crystal; symmetry; theory; result
Ta3ZnN; Cmcm, #63; DFT-HSE06; "conventional cell volume (Z = 4) 283.3 Å³; volume per atom 14.17 Å³"
Sc2Se3; R-3c, #167; PET-OMAD-S (machine-learned potential); conventional cell volume (hexagonal axes, Z = 6) 706.9 Å³
LaW2SiGeC; P4mm, #99; DFT-r2SCAN; "conventional cell volume 100.0 Å³; number of formula units Z 1"
Ba2NdSbO6; R-3; DFT-r2SCAN; "conventional cell volume (hexagonal axes) 474.9 Å³; number of formula units Z 3"
alpha-PbO2-type TiO2; -; PET-OMat-S (machine-learned potential); conventional cell volume (12 atoms) 126.2 Å³
NiCu2; Cmcm, #63; r²SCAN-L; "conventional cell volume 136.2 Å³; number of atoms in the cell 12"
MgLaPd2Al; P4/nmm, #129; DFT-PBEsol; "conventional cell volume 201.9 Å³; number of formula units Z 2; volume per atom 20.19 Å³"
LiYCdTe3; R3m, #160; r²SCAN+rVV10; "conventional cell volume (hexagonal axes, 18 atoms) 550.4 Å³; volume per atom 30.58 Å³"
CoAl5; I4/mcm, #140; DFT-r2SCAN; conventional cell volume (24 atoms) 367.0 Å³
ScGe2SbTe5; P3m1; r²SCAN+rVV10; "conventional cell volume 261.4 Å³; number of atoms in the cell 9"
MgCdSn2Sb4; I-4, #82; SevenNet-l3i5 (machine-learned potential); "conventional cell volume 576.9 Å³; number of formula units Z 2"
MoRh2Cu; Pmmm, #47; PET-OMat-S (machine-learned potential); "conventional cell volume 55.69 Å³; number of atoms in the cell 4"
Cd3HgSTe3; Pm, #6; DFT-r2SCAN; "conventional cell volume 261.3 Å³; number of atoms in the cell 8"
Li2BaEuSb2; P-3m1; r²SCAN+rVV10; conventional cell volume (Z = 1) 171.7 Å³
AsTeSe; P1; optB86b-vdW; conventional cell volume (Z = 2) 171.5 Å³
MgCdHg2S4; I-42m, #121; HISS; "conventional cell volume 392.7 Å³; number of atoms in the cell 16; volume per atom 24.54 Å³"
AgZn2GaO4; I-42m, #121; DFT-HSE06; conventional cell volume (Z = 2) 203.5 Å³
Ti4Ru7Sn4; P-43m; DFT-r2SCAN; "conventional cell volume 240.9 Å³; number of atoms in the cell 15"
Mg3CdO4; Pm-3m; PET-OMAD-S (machine-learned potential); "conventional cell volume 84.95 Å³; number of formula units Z 1; volume per atom 10.62 Å³"
Sb2SSe2; Pnnm, #58; DFT-r2SCAN; conventional cell volume (10 atoms) 277.5 Å³
stannite Cu2HgSnSe4; -; AM05; "conventional cell volume 401.2 Å³; number of formula units Z 2"
Ca2TiGeO6; Fm-3m, #225; rigid-ion Morse (force field); "conventional cell volume 437.8 Å³; number of formula units Z 4"
Cd2HgZnTe4; P3m1; Stillinger-Weber (force field); "conventional cell volume 258.9 Å³; number of formula units Z 1"
MgMn2P2; P2_1/m, #11; r²SCAN+rVV10; conventional cell volume (Z = 2) 178.8 Å³
Hg3BiClI2; Pm, #6; DFT-HSE06; "conventional cell volume 274.6 Å³; number of atoms in the cell 7"
MAX-phase V2CGe; -; r²SCAN+SOC; "conventional cell volume 93.88 Å³; number of atoms in the cell 8; volume per atom 11.73 Å³"
TaNi6Te2; Cmmm, #65; DFT-r2SCAN; "conventional cell volume (Z = 4) 535.3 Å³; volume per atom 14.87 Å³"
Zn2LaAs2; P-3m1, #164; HSE12; "conventional cell volume 110.5 Å³; number of atoms in the cell 5"
Ga3AlBSb5; R3m; r²SCAN+SOC; "conventional cell volume (hexagonal axes) 805.2 Å³; number of formula units Z 3; volume per atom 26.84 Å³"
L12 Pt3Sn; -; DFT-r2SCAN; "conventional cell volume 65.44 Å³; number of atoms in the cell 4"
HgMg2S2Se; P3m1; PET-OMat-S (machine-learned potential); "conventional cell volume (6 atoms) 153.6 Å³; volume per atom 25.60 Å³"
rocksalt ZnS; Fm-3m, #225; DFT (LDA); "conventional cell volume 122.6 Å³; number of formula units Z 4"